First-principles data

When Lu3BS6 (Cmc21) is calculated with r²SCAN+D3, the magnetization M is 0.00 μ_B/atom. When chalcopyrite magnesium silicon phosphide (I-42d) is calculated with HSE, the magnetization M is 0.00 μ_B/atom. When Ti3O (titanium oxide) (Cmmm) is calculated with r²SCAN, the magnetization M is 0.00 μ_B/atom. When MnCr2Se6 (C2/m) is calculated with r²SCAN+rVV10, the magnetization M is 0.84 μ_B/atom. When yttrium oxytungstate (Y2WO6) (P2/c) is calculated with r²SCAN, the magnetization M is 0.00 μ_B/atom. We ran r²SCAN on Am4Pd3Cu intermetallic (Pmm2) and found that its magnetization M is 3.54 μ_B/atom. When LiTl2PdF6 (lithium thallium palladium fluoride) (I4/mmm) is calculated with r²SCAN, the magnetization M is 0.00 μ_B/atom. We ran r²SCAN on YVFe4 intermetallic (F-43m) and found that its magnetization M is 1.02 μ_B/atom. We ran BEEF-vdW on Mn2O3 (Pbca) (remark: in its own antiferromagnetic order) and found that its magnetization M is 0.00 μ_B/atom. We ran r²SCAN on Co7Ge (cobalt germanide) (Pmm2) and found that its magnetization M is 1.50 μ_B/atom. We ran r²SCAN on Mo3Mn3B4 (molybdenum manganese boride) (Amm2) and found that its magnetization M is 0.00 μ_B/atom. We ran r²SCAN+rVV10 on Y2Ag2InSn intermetallic (P3m1) and found that its magnetization M is 0.00 μ_B/atom. We ran r²SCAN+U+rVV10 on CuAmBr6 (copper americium bromide) (C2/m) and found that its magnetization M is 0.50 μ_B/atom. We ran r²SCAN on Ag2InAlO4 (silver indium aluminum oxide) (Pc) and found that its magnetization M is 0.00 μ_B/atom. When Fe4Al2O9 (iron aluminum oxide) (P-3c1) is calculated with r²SCAN, the magnetization M is 0.00 μ_B/atom. We ran r²SCAN on LiTiO2 (I41/amd) (remark: the magnetic order is undecided) and found that its magnetization M is 0.00 μ_B/atom. When CuFeSc2O5 (P-6m2) is calculated with r²SCAN, the magnetization M is 0.00 μ_B/atom. We ran GGA-PBEsol on TaZrCrRu intermetallic (P4mm) (at the lattice parameters of TaNbCrRu) and found that its magnetization M is 0.10 μ_B/atom. We ran HSE on WRh2Co intermetallic (Ama2) and found that its magnetization M is 0.42 μ_B/atom. When CsPa2Br8 (cesium protactinium bromide) (P-1) is calculated with r²SCAN+rVV10, the magnetization M is 0.27 μ_B/atom. When Cs2IrCl5F (I4mm) is calculated with r²SCAN+rVV10, the magnetization M is 0.11 μ_B/atom. When Fe14NiRh intermetallic (Cmmm) is calculated with r²SCAN, the magnetization M is 2.49 μ_B/atom. We ran OFR2 on NiPt2Co intermetallic (P4/mmm) and found that its magnetization M is 0.88 μ_B/atom. We ran r²SCAN on Bi2CoFeO6 (bismuth cobalt iron oxide) (R3) and found that its magnetization M is 0.00 μ_B/atom.